DFT results

- SmCo2P2 (space group I4/mmm): r2SCAN real part of the relative permittivity at 633 nm 4.2, imaginary relative permittivity (2nk) at 633 nm 17
- Y3Sc (space group P63/mmc): r2SCAN hyperbolic bandwidth 0.00 eV, interband ε_2 averaged over 800–2500 nm 26
- PbHg2TeO6 (space group R-3): r2SCAN CBM effective mass 0.48 m_0
- C30H12F6N2O2S4 (space group P-1): r²SCAN+rVV10 calculated band gap 1.22 eV
- BaMgO2 (space group Pnma): EV93 CBM effective mass 0.59 m_0
- W2VSi2Ge (space group Cmmm): vdW-DF-cx density of electronic states g(E) within roughly 0.2 eV on either side of the Fermi level 0.670 states/eV per atom
- amorphous Hf59La41 oxide: r²SCAN+rVV10 (remark: a learned potential made the glass; this method failed its lab check; its conductivities tend to be low) harmonic (Allen-Feldman) thermal conductivity at 600 K 0.881 W/m-K
- V2InO6 (space group C2/m), +1.5% (001) biaxial strain: r2SCAN density of electronic states g(E) within roughly 0.2 eV on either side of the Fermi level 0.269 states/eV per atom, spin polarisation in the vicinity of the Fermi level 100 %, largest single-site spin moment (m_max) 0.551 μ_B, elastic strain energy 4.846 meV atom⁻¹, average in-plane stress (tensile positive) 4.560 GPa